Computed values

| Formula | Symmetry | Theory | Result |
|---|---|---|---|
| TaNbCrMn | P4mm | r²SCAN | plasma frequency ω$_p$ 5.48 eV; Fermi velocity v$_F$ (rms) 6.00 ×10⁵ m/s; ρλ 10.4 ×10⁻¹⁶ Ω m²; lowest plasma frequency ω$_p$ 5.21 eV; maximum plasma frequency 5.61 eV; electrical resistivity times electron mean free path (ρ·λ) for transport along the best axis 9.92 ×10⁻¹⁶ Ω m² |
| monoclinic La$_2$Mn$_2$C$_2$N | C2/m | r²SCAN | plasma frequency ω$_p$ 2.34 eV; Fermi velocity v$_F$ (rms) 2.80 ×10⁵ m/s; ρλ 26.1 ×10⁻¹⁶ Ω m²; lowest plasma frequency ω$_p$ 1.53 eV; maximum plasma frequency 3.25 eV; electrical resistivity times electron mean free path (ρ·λ) for transport along the best axis 14.4 ×10⁻¹⁶ Ω m² |
| cubic ZrV$_4$W | F$\bar{4}$3m | r²SCAN | plasma frequency ω$_p$ 2.94 eV; Fermi velocity v$_F$ (rms) 1.75 ×10⁵ m/s; ρλ 11.6 ×10⁻¹⁶ Ω m²; spin polarization of the current -6 % |
| Ni2Cu3Al | Cmmm | r²SCAN | plasma frequency ω$_p$ 5.66 eV; Fermi velocity v$_F$ (rms) 6.71 ×10⁵ m/s; ρλ 10.9 ×10⁻¹⁶ Ω m²; lowest plasma frequency ω$_p$ 4.46 eV; maximum plasma frequency 6.77 eV; electrical resistivity times electron mean free path (ρ·λ) for transport along the best axis 7.87 ×10⁻¹⁶ Ω m² |